Simulation summary

Formula  Symmetry  Functional  Result
Mg14NiCoO16  Pmmm  r²SCAN+U  single-crystal elastic constant C44 146 GPa; single-crystal elastic constant C55 146 GPa; single-crystal elastic constant C66 147 GPa
Tm(OH)2Cl  P21/m  r²SCAN+rVV10  electron band mass 1.00 mₑ